At the BEEF-vdW level, RuPd<sub>3</sub> [Pm-3m, #221] shows a unit cell volume of 60.82 Å³, a number of atoms in the cell of 4 and a volume per atom of 15.21 Å³.
At the SevenNet-l3i5 (machine-learned potential) level, Bi<sub>3</sub>RuSc<sub>2</sub>O<sub>9</sub> [P-3m1, #164] shows a unit cell volume (15 atoms) of 202.4 Å³.
According to r²SCAN+U+rVV10, Fe<sub>14</sub>O<sub>19</sub>(OH)<sub>4</sub>·2H<sub>2</sub>O [C2, #5] has a unit cell volume (Z = 2) of 919.3 Å³.
At the PBEsol level, Zr<sub>2</sub>FeZn<sub>3</sub> [R-3m, #166] shows a unit cell volume (hexagonal axes, Z = 3) of 277.7 Å³.
According to r2SCAN, Pd3CeCs2F12 [R-3m, no. 166] has a unit cell volume (hexagonal axes, 54 atoms) of 1004 Å³ and a volume per atom of 18.60 Å³.
According to non-SCC DFTB (tight binding), SiO2 [C2] has a unit cell volume (24 atoms) of 388.9 Å³ and a volume per atom of 16.20 Å³.
At the rVV10 level, TiAs<sub>2</sub>O<sub>6</sub>F<sub>2</sub> [P-3, #147] shows a unit cell volume of 157.2 Å³ and a number of atoms in the cell of 11.
At the PBEsol level, MnAl [P4/mmm] shows a unit cell volume of 25.63 Å³ and a number of formula units Z of 1.
According to r2SCAN, Ag<sub>2</sub>AuGe [F-43m, #216] has a unit cell volume of 282.1 Å³, a number of atoms in the cell of 16 and a volume per atom of 17.63 Å³.
At the PBEsol level, Rh3ErC [Pm-3m, no. 221] shows a unit cell volume of 69.59 Å³ and a number of atoms in the cell of 5.
According to r²SCAN+rVV10, Au3WSbTe3 [R3m] has a unit cell volume (hexagonal axes) of 695.0 Å³ and a number of atoms in the cell of 24.
According to PET-OMat-S+D3(BJ) (machine-learned potential), orthorhombic SiS2 [Ibam] has a unit cell volume (Z = 4) of 285.4 Å³.
At the MACE-MPA-0 (machine-learned potential) level, RbKAuAs [Amm2] shows a unit cell volume (16 atoms) of 517.3 Å³.
At the r²SCAN+rVV10 level, ordered Sn<sub>0.5</sub>Si<sub>0.5</sub>O<sub>2</sub> [Immm, #71] shows a unit cell volume (48 atoms) of 473.7 Å³.
According to MACE-MPA-0 (machine-learned potential), Mg<sub>3</sub>Ge<sub>2</sub> [P4<sub>3</sub>2<sub>1</sub>2, #96] (remark: doubtful: it relaxed to a cell whose proportions differ from the given one's by over 8%) has a unit cell volume (20 atoms) of 410.7 Å³.
At the PBE+U level, FeTaO4 [I41md] shows a unit cell volume (24 atoms) of 274.8 Å³.
According to r²SCAN+rVV10, K<sub>3</sub>PaSn<sub>2</sub>Te<sub>6</sub> [C2/m, #12] has a unit cell volume of 865.2 Å³ and a number of formula units Z of 2.
At the PBEsol level, Mg<sub>2</sub>SiS<sub>4</sub> [Fd-3m, #227] shows a unit cell volume (Z = 8) of 1040 Å³ and a volume per atom of 18.58 Å³.
At the PBE level, Pb<sub>2</sub>ZrTiO<sub>6</sub> [Pmm2, #25] shows a unit cell volume of 143.7 Å³ and a number of atoms in the cell of 10.
At the PBE level, Hf<sub>8</sub>Al<sub>2</sub>C<sub>3</sub>N<sub>3</sub> [P-3m1, #164] shows a unit cell volume of 228.0 Å³, a number of formula units Z of 1 and a volume per atom of 14.25 Å³.
At the MACE-MPA-0 (machine-learned potential) level, InGa3Sb4 [P-43m] shows a unit cell volume of 250.9 Å³ and a number of formula units Z of 1.
According to PBE, TaZrGe2 [Immm, no. 71] has a unit cell volume of 145.0 Å³ and a number of atoms in the cell of 8.
According to r2SCAN, Sc<sub>5</sub>IrAu<sub>4</sub> [P4/mmm, #123] has a unit cell volume of 187.9 Å³, a number of atoms in the cell of 10 and a volume per atom of 18.79 Å³.
At the PBEsol level, Pb6Zn2S3Se5 [Pm] shows a unit cell volume (16 atoms) of 423.5 Å³ and a volume per atom of 26.47 Å³.
According to HSE06, MgPb<sub>3</sub>SnTe<sub>5</sub> [R3m, #160] has a unit cell volume (hexagonal axes, Z = 3) of 971.9 Å³.
According to PBEsol, Ir<sub>2</sub>Al<sub>3</sub> [I4/mmm, #139] has a unit cell volume of 138.5 Å³ and a number of atoms in the cell of 10.
At the r2SCAN level, B2 NiSi shows a unit cell volume of 21.94 Å³ and a number of formula units Z of 1.
At the SevenNet-l3i5 (machine-learned potential) level, CuAu-I-type GaAs<sub>0.5</sub>Sb<sub>0.5</sub> shows a unit cell volume of 106.4 Å³, a number of atoms in the cell of 4 and a volume per atom of 26.60 Å³.
According to PBEsol, CaPSe<sub>3</sub> [P2<sub>1</sub>/c, #14] has a unit cell volume of 480.6 Å³, a number of atoms in the cell of 20 and a volume per atom of 24.03 Å³.
According to BEEF-vdW, Zr<sub>2</sub>P<sub>2</sub>TeSe [Imm2, #44] has a unit cell volume of 248.6 Å³ and a number of formula units Z of 2.
According to HSEsol, Nb<sub>3</sub>TiMo<sub>4</sub> [P4/mmm, #123] has a unit cell volume of 127.0 Å³ and a number of atoms in the cell of 8.
According to r²SCAN+rVV10, C<sub>18</sub>H<sub>18</sub>CoN<sub>4</sub>O<sub>6</sub> [P-1, #2] has a unit cell volume of 437.6 Å³ and a number of formula units Z of 1.